Computed values

Within DFT-r2SCAN, SrNb2S4 in Pbcm is found to have a C44 of 24.6 GPa, a C55 of 55.9 GPa and a C66 of 40.7 GPa.
wolframite-type nickel molybdate in P2/c, monoclinic was studied in r2SCAN+U, where its C11 equals 239 GPa, its C12 equals 122 GPa, its C13 equals 120 GPa, its C22 equals 246 GPa, its C23 equals 114 GPa and its C33 equals 316 GPa.
C₁₂H₈O₁₄Sr₂ in P1̄, triclinic was studied in r2SCAN+rVV10, where its C11 equals 56.9 GPa, its C12 equals 9.0 GPa, its C13 equals 12.8 GPa, its C22 equals 46.2 GPa, its C23 equals 34.0 GPa and its C33 equals 149 GPa.
hexagonal gadolinium disilicide was studied in DFT-r2SCAN, where its C11 equals 137 GPa, its C12 equals 102 GPa, its C13 equals 45.1 GPa, its C33 equals 146 GPa and its C44 equals 65.2 GPa.
Within DFT-r2SCAN, Sc₃Se₂S₂ in C2/m, monoclinic is found to have a C44 of 39.2 GPa, a C55 of 49.2 GPa, a C66 of 50.9 GPa, a C15 of -0.9 GPa, a C25 of -5.7 GPa and a C35 of 23.4 GPa.
Within DFT-r2SCAN, Sr₃Ga₂Sn₄ in C2/m, monoclinic is found to have a C11 of 51.6 GPa, a C12 of 37.4 GPa, a C13 of 19.9 GPa, a C22 of 84.7 GPa, a C23 of 21.8 GPa and a C33 of 78.1 GPa.
LaYCo2Sn2C in Cm was studied in DFT-r2SCAN, where its C46 equals 4.5 GPa.
Within DFT-r2SCAN, Hf3TiCu2 in P4mm is found to have a C11 of 211 GPa, a C12 of 75.2 GPa, a C13 of 99.6 GPa, a C33 of 176 GPa, a C44 of 71.7 GPa and a C66 of 51.0 GPa.
Within r2SCAN+U, Ni₅(PO₄)₄ in P1̄, triclinic is found to have a C24 of 0.4 GPa, a C25 of 5.6 GPa, a C26 of 0.6 GPa, a C34 of 23.6 GPa, a C35 of -13.3 GPa and a C36 of 13.1 GPa.
Within DFT-r2SCAN, La₂Cr₂Si₂N in C2/m, monoclinic is found to have a C46 of 5.3 GPa.
Within DFT-r2SCAN, LaPt₂Ge₂ in P2₁/c, monoclinic is found to have a C11 of 189 GPa, a C12 of 110 GPa, a C13 of 105 GPa, a C22 of 208 GPa, a C23 of 86.0 GPa and a C33 of 222 GPa.
Within DFT-r2SCAN, ordered LaIr₂Sb₀.₅As₁.₅ in P4̄m2, tetragonal is found to have a C11 of 206 GPa, a C12 of 115 GPa, a C13 of 137 GPa, a C33 of 223 GPa, a C44 of 69.5 GPa and a C66 of 70.5 GPa.